Simulation summary

formula  space group  method  mean atomic volume [Å³/atom]
CdGeTe2  P3m1  r2SCAN+rVV10  31
Y5Zr2N6F2  #166  r2SCAN  14